CsK₂ (P6₃/mmc)
functional: r²SCAN
density of states within about 0.4 eV of the Fermi level: 0.795 states/eV per atom